According to DFT-PBEsol, As₃Ga₄N (P3m1, trigonal) has a conventional cell volume of 158.0 Å³ and a number of formula units Z of 1.

At the rev-vdW-DF2 level, PbMgSSe (Amm2) shows a volume of the unit cell of 198.7 Å³ and a number of formula units Z of 2.

At the r²SCAN+U level, ilmenite-type CoMnO₃ shows a unit-cell volume (hexagonal axes) of 290.7 Å³ and a number of formula units Z of 6.

According to PET-OMATPES (a learned potential that was trained on r²SCAN), at its own relaxed structure and not DFT's, cubic zirconium carbide has a cell volume of 104.7 Å³ and a number of atoms in the cell of 8.

At the Stillinger-Weber (force field) level, Cd4SSe2Te (Amm2) shows a cell volume V of 454.6 Å³, a number of formula units Z of 2 and a volume per atom of 28.41 Å³.

According to SCAN, AuCuSr₂ (Fm-3m, cubic) has a cell volume V (16 atoms) of 426.2 Å³.

According to r²SCAN+rVV10, Al₃InSb₄ (P3m1, trigonal) has a unit-cell volume of 243.8 Å³ and a number of formula units Z of 1.

According to PET-OMat-S (machine-learned potential), B₄MnW₂ (Immm, orthorhombic) has a unit-cell volume of 131.6 Å³ and a number of atoms in the cell of 14.